Calculations on C14 TiCr2 (P63/mmc) with LDA yield a magnetic moment of 0.00 μB per formula unit.